Computed values

1. hexagonal GaO3Y in P63cm, no. 185, Cd_Ga, on 1 of 6 sublattice sites: DSH computed maximum bandgap in the neighbourhood of the Fermi energy 3.561 eV, computed ε(lowest unoccupied) − ε(highest occupied) 2.211 eV, net spin magnetization integrated over the cell 1 μ_B, largest on-site spin moment 0.282 μ_B
2. Si(CN2)2 in Pn-3m, C 1s core level: HSE binding energy below the valence band edge 285.57 eV